Calculated properties

compound; symmetry; functional; computed E_onset − E_g [eV]; direct-transition absorption onset at α = 10 × 10⁴ cm⁻¹ [eV]; direct absorption coefficient at 589 nm [per μm]; theoretical maximum power conversion efficiency of a 0.5 μm thick solar cell from direct absorption [%]
V₃SeI₃Br₄; P1, triclinic; r2SCAN+U+rVV10 shifted to the HSE06 gap; 0.08; 1.63; 12; 29.0